Computed values

We ran r2SCAN on YNi4In [Cmmm] and found that its reflectivity at 450 nm is 56 %, its reflectivity at 550 nm is 61 %, its reflectivity at 633 nm is 65 % and its reflectivity at 650 nm is 65 %. We ran r2SCAN+U on Cs3K2PuF9 [P-3m1] and found that its E_form is -3.27 eV per atom.